Calculated properties

We ran r2SCAN+U on Pu3Cs4O10 (space group P-1, no. 2) and found that its E_above_hull is 82 meV per atom and its ρ is 7.47 g/cm³. We ran PET-OMat-S (machine-learned potential) on NiHfGe (space group P-62m, no. 189) and found that its bulk modulus is 154 GPa. We ran HSE06 on AuIrPdTi (space group I-4m2, no. 119) and found that its E_f is -0.5 eV per atom. We ran r2SCAN+rVV10 on Ga4GeSb2Te (space group I-42m, no. 121) and found that its m_e* in the ab plane is 0.12 m₀ and its m_e*[001] is 0.14 m₀. We ran r2SCAN+rVV10 on PdKCsS2 (space group Imm2, no. 44) and found that its a-axis hole effective mass is 0.96 m₀, its hole effective mass along b is 1.1 m₀ and its effective hole mass along the crystallographic c axis is 3.1 m₀. When Cu3Te2 (space group P4mm, no. 99) (keeping the Ag3Te2 lattice) is calculated with HSEsol+SOC, the theoretical band-gap energy is 0.0 eV. We ran r2SCAN on Rb2SrSe2O8 (space group R-3m, no. 166) and found that its E_above_hull is 0.0 meV per atom, its E_coh is 4.09 eV per atom and its ρ is 4.29 g/cm³. When La3BiO4Cl4 (space group Amm2) is calculated with HSE06, the theoretical lowest direct bandgap is 5.16 eV, the theoretical band gap in the presence of spin-orbit coupling is 4.41 eV and the theoretical minimum direct band gap with spin-orbit coupling is 4.61 eV.